Computed values

DFT-LDA run on BaO3Sb (R-3) finished: cell volume (hexagonal axes, 30 atoms) = 441.4 Å³, volume per atom = 14.71 Å³
r²SCANh run on lithium zinc aluminum sulfide Li2ZnAl2S5 (P21) finished: unit cell volume (20 atoms) = 394.6 Å³
r2SCAN meta-GGA run on half-Heusler CoMnSb finished: volume of the unit cell = 200.0 Å³, number of atoms in the cell = 12
DFT (PBEsol) run on C3GePb2Si2 (Fmm2) finished: volume of the conventional unit cell (32 atoms) = 528.4 Å³, volume per atom = 16.51 Å³
DFT (PBEsol) run on YScInN3 (I4mm) finished: conventional cell volume (Z = 2) = 154.8 Å³, volume per atom = 12.90 Å³
HSEsol run on WMoRu6 intermetallic (P-6m2) finished: conventional cell volume (8 atoms) = 108.0 Å³, volume per atom = 13.50 Å³
r2SCAN meta-GGA run on CuZr2O5 (C2) finished: unit cell volume (160 atoms) = 1835 Å³
r2SCAN meta-GGA run on barium lead manganese oxide BaPbMnO4 (I4mm) finished: conventional cell volume = 197.9 Å³, number of formula units Z = 2, volume per atom = 14.14 Å³
r2SCAN meta-GGA run on ZrTiBe4 intermetallic (F-43m) finished: cell volume (24 atoms) = 293.8 Å³, volume per atom = 12.24 Å³
DFT-LDA run on chromium nitride CrN (P-6m2) finished: unit-cell volume (2 atoms) = 15.38 Å³
PET-OMAD-S (machine-learned potential) run on zinc indium scandium oxide Zn3InScO6 (R3m) finished: volume of the conventional unit cell (hexagonal axes, 33 atoms) = 410.9 Å³, volume per atom = 12.45 Å³
DFT (PBEsol) run on Al5As3P2 (R3m) finished: unit cell volume (hexagonal axes, 30 atoms) = 655.7 Å³
r2SCAN meta-GGA run on MgHf2Zr2 intermetallic (C2/c) finished: unit-cell volume = 450.4 Å³, number of formula units Z = 4
rev-vdW-DF2 run on Ir9(NH3)2(AsS)9 (P21) finished: unit cell volume = 1009 Å³, number of atoms in the cell = 70
DFT (PBEsol) run on titanium tungsten carbide Ti3WC4 (R-3m) finished: conventional cell volume (hexagonal axes) = 239.0 Å³, number of formula units Z = 3
r²SCAN+U run on Cs2CeGe2O6 (R-3m) finished: cell volume (hexagonal axes) = 599.9 Å³, number of formula units Z = 3